First-principles data

Within r2SCAN+rVV10 with HSE06 band edges, Im-3m Fe(110) on F-43m CdS(110) (remark: this method failed a lab check: a barrier's change between two metals on one substrate) is found to have an Ec − EF at the interface of -0.22 eV and an EF − Ev at the interface of 2.33 eV.

Sn(100) deposited on NaCl(110) was studied in r2SCAN+rVV10 with HSE06 band edges, where its Ec − EF at the interface equals 3.13 eV.

Within r2SCAN with HSE06 band edges, the Pt/Ge(100) contact is found to have an Ec − EF at the interface of 0.597 eV and an EF − Ev at the interface of 0.0561 eV. Experiment gives Pt on Ge a Schottky barrier for electrons of 0.58 eV (n-type, I-V).

Im-3m Nb(110) on top of C2/m In₂Si₂O₇(110) was studied in r2SCAN+rVV10 with HSE06 band edges (remark: this method failed a lab check: a barrier's change between two metals on one substrate), where its Ec − EF at the interface equals 0.179 eV and its EF − Ev at the interface equals 4.60 eV.